DFT (PBEsol) gives LiLuIr2Sn2 in P63/mmc a shear modulus of 38 GPa and a Young's modulus of 104 GPa.
r2SCAN+rVV10 gives neutral Co on the Sn site (CoSn) in CoPt9Sn2 in #123 (24-atom cell) (remark: not the ground state; doubtful) a total spin magnetic moment of the cell of 10.79 μB.
HSE12s gives Cs2PbCl2At2 in #139 (at 3 GPa) a softest optical mode frequency at q = 0 (negative if unstable) of 22.64 cm⁻¹.
GFN1-xTB (tight binding) predicts that PbSi7 in Cm has a softest optical mode frequency at q = 0 (negative if unstable) of 36.58 cm⁻¹.
r2SCAN, with independent particles gives Sc5ZrCo4 in P4/mmm a k (film, λ = 193 nm) of 1.97, a film RI at 193 nm of 0.99 and a layer thickness d (OD = 3, λ = 193 nm) of 57 nm.
DFT (r2SCAN) predicts that Y2CuAu in #38 (remark: metallic, and in good metals electrons carry most of the heat) has an electron thermal conductivity k_e at room temperature (WF law) of 21 W/(m·K), a K/G of 5.31, a longitudinal wave speed c_L of 3.54 km s⁻¹, a v_t of 1.37 km s⁻¹, a mean acoustic wave velocity of 1.56 km s⁻¹, a Debye temp. of 164 K and an amorphous limit of the lattice thermal conductivity of 0.44 W/(m·K).
r2SCAN and r2SCAN+rVV10 predicts that ordered Mg0.5Cd0.5Te0.5Se0.5 in #160 has a highest polar LO phonon frequency of 279 cm⁻¹.
DFT (r2SCAN) predicts that LuAM (LuAM) has an elastic constant C46 of 4.0 GPa.
rMS-RPBEl predicts that a two-dimensional (2D) nanosheet of Sb2S2Te in #166 (2 layers) has a surface electron affinity of 4.6 eV.
DFT (r2SCAN) gives AgWAsO6 in #163 a V/N of 13 Å3/atom.
DFT (r2SCAN) gives Zr2RuZn in #123 a V/N of 18 Å3/atom.
HSE06 + SOC predicts that valence-band holes in ScSeS in #12 has a (PF/τ)_max (300 K, abs(S) ≥ 100 μV/K) of 24 ×10¹⁰ W/(m K² s).
r2SCAN+rVV10 gives C12H22Er2O23 in #1 a d_NN(H–O) of 0.97 Å, a d_NN(H–C) of 1.09 Å, a d_NN(C–O) of 1.24 Å and a d_NN(Er–O) of 2.27 Å.
DFT (r2SCAN) predicts that barium borophosphate in #154 (remark: signs depend on the cell's orientation) has an electronic part of the linear electro-optic coefficient r11 of -0.01 pm/V and an electronic part of the linear electro-optic coefficient r41 of 0.00 pm/V.
DFT (r2SCAN) gives Cs2RbInF6 in #225 a conduction-band effective mass of 0.52 m₀.
r2SCAN + SOC gives electrons in the conduction band of SrPtO3 in #63 (remark: The undoped crystal's own electrons and holes change the coefficient by 10 μV/K or more up to 10¹⁸ per cm³ at 900 K, and the second set's often at heavier doping and lower temperature too. Those values hang on the gap, and on giving electrons and holes the same relaxation time. r2SCAN usually makes a gap too narrow. HSE06 gives these bands a gap of 2.86 eV) a maximum PF/τ at room temperature of 27 ×10¹⁰ W/(m K² s), a maximum PF/τ at 600 K of 54 ×10¹⁰ W/(m K² s) and a maximum PF/τ at 900 K of 68 ×10¹⁰ W/(m K² s).